Computed values

the bands' velocities (r²SCAN, with PBEsol's spin-orbit correction) run on HfTi2B6 (space group R-3m), spin-orbit: if heavy finished: plasma energy in r2SCAN, with any correction for spin-orbit coupling = 3.85 eV
the bands' velocities (r²SCAN, with PBEsol's spin-orbit correction) run on Sc2SbTe (space group R-3m), spin-orbit: if heavy finished: plasma energy in r2SCAN, with any correction for spin-orbit coupling = 4.05 eV